Calculated properties

Crystal, Symmetry, System, Functional, Result
PtNiSe2, -, "sheet, two layers, turned 180°, Se over Ni", optB88-vdW, "near-Fermi-level density of states (DOS, window half-width ≈ 0.2 eV) 0.625 states/eV per atom"
InRh, Pm-3m, on the lattice of YRh, DFT (PBE), "near-Fermi-level density of states (DOS, window half-width ≈ 0.2 eV) 0.712 states/eV per atom; average vF 3.569 10⁵ m/s"
TiTaRu2, P4/mmm, -, TPSS, "near-Fermi-level density of states (DOS, window half-width ≈ 0.2 eV) 0.765 states/eV per atom; average vF 3.283 10⁵ m/s"
Mo₂GeSi₃, Amm2, uniaxial strain ∥ [100]: +1.6%, DFT (PBE), "near-Fermi-level density of states (DOS, window half-width ≈ 0.2 eV) 0.089 states/eV per atom"
CsCl-type TiRu, -, -, AM05, "near-Fermi-level density of states (DOS, window half-width ≈ 0.2 eV) 0.262 states/eV per atom; average vF 6.933 10⁵ m/s"
CrTaNb₂N₄, R3̄m, keeping the TiTaNb₂N₄ lattice, DFT-LDA, "near-Fermi-level density of states (DOS, window half-width ≈ 0.2 eV) 0.476 states/eV per atom; spin polarisation near the Fermi level 8.42 %; largest atomic spin magnetic moment 2.198 μB"
Ta₂VNbC₂, P3m1, -, optB88-vdW, "near-Fermi-level density of states (DOS, window half-width ≈ 0.2 eV) 0.391 states/eV per atom"
Cd₂SeTe, R3̄m, +2.4% (0001) biaxial strain, DFT-LDA, "near-Fermi-level density of states (DOS, window half-width ≈ 0.2 eV) 0.397 states/eV per atom; average vF 4.276 10⁵ m/s"
anti-NiAs-type niobium(III) nitride, -, at 4 GPa, PW91, "near-Fermi-level density of states (DOS, window half-width ≈ 0.2 eV) 0.196 states/eV per atom; average vF 4.782 10⁵ m/s"
NbWCo6, P-6m2, -, DFT (PBEsol), "near-Fermi-level density of states (DOS, window half-width ≈ 0.2 eV) 0.961 states/eV per atom; modulus of rigidity (Hill average) 146.9 GPa; E_VRH 376.9 GPa; second-order elastic constant C11 493.6 GPa; second-order elastic constant C12 199.1 GPa; second-order elastic constant C13 167.7 GPa"
zirconium boride, P6/mmm, keeping the TaB₂ lattice, r2SCAN meta-GGA, "near-Fermi-level density of states (DOS, window half-width ≈ 0.2 eV) 0.096 states/eV per atom; ħω_p (directional average) 4.755 eV; Drude plasma frequency for light polarized in the basal plane 4.877 eV; intraband plasma frequency ωp (E ∥ c) 4.502 eV; product of resistivity and electron mean free path, averaged over directions 21.83 10⁻¹⁶ Ω m²; ρ0λ within the basal plane 20.46 10⁻¹⁶ Ω m²"
WSiC2, P63mc, "(11-20) surface, 4.6 Å film", DFT (PBEsol), "near-Fermi-level density of states (DOS, window half-width ≈ 0.2 eV) 0.332 states/eV per atom"